rhombohedral ZrTi2C2 (R-3m)
functional: r2SCAN meta-GGA
volume of the conventional unit cell (hexagonal axes, 15 atoms): 201.6 Å³

rhombohedral Cs4HfGeCl12 (R-3m)
functional: r2SCAN meta-GGA
volume of the conventional unit cell (hexagonal axes): 1694 Å³
number of atoms in the cell: 54